DFT results

## CaSnF₆ in P-31c
r²SCAN+rVV10 results
interband spacing to the next-higher band at the electron band edge: 1.08 eV
smallest energy separation to the next band among states near the valence band maximum: 0.00 eV
m_h* along the lightest direction: 34.53 mₑ
hole effective mass in the heaviest direction: 44.42 mₑ
magnitude of the exchange splitting of the valence band edge: 0.00 eV
splitting between the top two valence bands at the VBM: 0.00 eV